Calculated properties

At the r2SCAN level, rhombohedral Sn3AsO4F3 (R3, #146) shows an energy above hull of 163 meV/atom, a cohesive energy of 4.23 eV/atom, a density of 4.53 g/cm³ and a formation energy with spin-orbit coupling of -1.798 eV/atom.